Simulation summary

formula & space group & case & theory & remark & magnetization M [μB per atom] \\
\hline
ZnSn2O5 & Cmcm & - & r²SCAN & - & 0.0 \\
Co3Sn2 & P4/mmm & lattice fixed to that of Co3Ga2 & optPBE-vdW & doubtful & 0.4 \\
Cu2MoO4 & C2/c & - & r2SCAN+U & - & 0.0 \\
Mn4(SeO3)3(TeO3) & Pm & - & r2SCAN+U & - & 0.0 \\